compound, symmetry, functional, remark, result
C15 ErPt₂, -, rVV10, -, cell volume 462.2 Å³; number of formula units Z 8; volume per atom 19.26 Å³
V₂Se₅, "Pmmn, No. 59", HSE06+D3, -, cell volume 408.7 Å³; number of formula units Z 2
CdSb₂, "P3̄m1, No. 164", r²SCAN, -, cell volume 84.63 Å³; number of formula units Z 1
SrPoO3·H2O, P21/c, r²SCAN+rVV10, -, cell volume (32 atoms) 430.1 Å³; volume per atom 13.44 Å³
RuMn₃O₈, "Pm, No. 6", MACE-MPA-0 (machine-learned potential), not the ground state, cell volume (12 atoms) 135.2 Å³
Li3Cu2HP4O14, P-1, r²SCAN+U, -, cell volume (24 atoms) 267.4 Å³
Hf₂NbMoC₄, "R3m, No. 160", MACE-MPA-0 (machine-learned potential), -, "cell volume (hexagonal axes, 24 atoms) 281.0 Å³"
CsRbNiC2, P-6m2, LDA, -, cell volume 116.8 Å³; number of formula units Z 1; volume per atom 23.36 Å³
InBN2, P3m1, PET-OMAD-S (machine-learned potential), -, cell volume (Z = 1) 41.86 Å³; volume per atom 10.47 Å³
Mg₃Cl₅F, "P31m, No. 157", r²SCAN+rVV10, -, cell volume (Z = 1) 189.3 Å³
TaNiB, "Pmmn, No. 59", r²SCAN, -, cell volume 326.1 Å³; number of atoms in the cell 30
Cs₂HgSe₂, "Pbam, No. 55", SCAN, -, cell volume (Z = 2) 411.9 Å³
Ti3Ga, Pm-3m, PET-OMAD-S (machine-learned potential), -, cell volume (Z = 1) 62.56 Å³
IrRhAl₂, "P4/mmm, No. 123", PBE, -, cell volume 54.50 Å³; number of formula units Z 1
MgSc₂ZrO, "P4/mmm, No. 123", r²SCAN, -, cell volume 89.73 Å³; number of atoms in the cell 5
Pt6Ag2B, Fm-3m, BEEF-vdW, -, cell volume (Z = 4) 562.2 Å³
ordered ZnS₀.₂₅Se₀.₂₅Te₀.₅, "P2/m, No. 10", PBE, -, cell volume 167.5 Å³; number of atoms in the cell 8; volume per atom 20.94 Å³
Pb₃LaMo₄O₁₅N, "P1, No. 1", r²SCAN+rVV10, -, cell volume 349.7 Å³; number of formula units Z 1
ScCdGa, "P6̄m2, No. 187", LDA, -, cell volume 54.74 Å³; number of atoms in the cell 3; volume per atom 18.25 Å³
Cs4Hg3ZnIn2Ga2Te12, C2/c, r²SCAN, -, cell volume 3803 Å³; number of atoms in the cell 96; volume per atom 39.61 Å³
Cs2Se4S, P-1, r²SCAN+rVV10, -, cell volume 471.9 Å³; number of formula units Z 2
Sr₂CuO₂Cl₂ (strontium copper oxychloride), "I4/mmm, No. 139", rev-vdW-DF2, -, cell volume (Z = 2) 245.8 Å³
Yb₂PdPtSb₂, "P4̄m2, No. 115", HSEsol, -, cell volume (6 atoms) 140.7 Å³
Li2AuBi, Cmcm, PET-OMat-S (machine-learned potential), -, cell volume 345.0 Å³; number of formula units Z 4
Hf₂NbC₃, "P3̄m1, No. 164", r²SCAN, -, cell volume 72.24 Å³; number of atoms in the cell 6
CaInAlO₄, "R3m, No. 160", PBEsol, -, "cell volume (hexagonal axes, 21 atoms) 262.4 Å³; volume per atom 12.49 Å³"
Si₂GeSn, "P3m1, No. 156", GFN1-xTB (tight binding), -, cell volume 99.64 Å³; number of formula units Z 1
Mg3Pt2Ga4, C2/m, PBEsol, -, cell volume (Z = 2) 298.7 Å³; volume per atom 16.60 Å³
LaBi₃Fe₄O₁₂, "Pm, No. 6", r²SCAN, -, cell volume (20 atoms) 240.2 Å³
TaNi₂Te₂, "Pnma, No. 62", r²SCAN+rVV10, -, cell volume 396.4 Å³; number of formula units Z 4
RuIr, "P4/mmm, No. 123", r²SCAN, -, cell volume 27.69 Å³; number of atoms in the cell 2
Ge3SnC4, Pm, PBEsol, -, cell volume 112.1 Å³; number of formula units Z 1; volume per atom 14.01 Å³